Computed values

V2MnSi6 (space group No. 21) was studied in r2SCAN, where its ρ_calc equals 4.96 g/cc, its energy above the convex hull of competing phases equals 22 meV atom⁻¹, its cohesive energy per atom equals 4.88 eV per atom and its DOS at the Fermi level equals 0.24 per eV per atom.

Within r²SCAN+rVV10 with HSE06 band edges, a nitrogen-on-sulfur substitution (N_S) in Ge2SeS (space group No. 26) (at the defect's most favorable μ limit) (remark: further charges may be stable) is found to have a formation energy E_f of the defect with charge +1 for a Fermi level at the top of the valence band of 2.42 eV, a formation energy E_f of the defect with charge 0 for a Fermi level at the top of the valence band of 2.30 eV and a formation energy E_f of the defect with charge -1 for a Fermi level at the top of the valence band of 2.62 eV.

Y8GaTe4S3 (space group R-3m) was studied in r²SCAN+rVV10, where its Fermi-level density of states g(EF) in the presence of SOC equals 0.26 per eV per atom.

Al22.7Si18.6O34.1N24.7 glass was studied in r²SCAN+rVV10 (remark: a learned potential made the glass), where its Cahill–Pohl κ_min at 300 K equals 1.5 W m-1 K-1, its Cahill-Pohl lower limit to the thermal conductivity at high T equals 2.0 W m-1 K-1, its longitudinal sound velocity equals 8.64 km/s and its shear-wave velocity VS equals 4.89 km/s.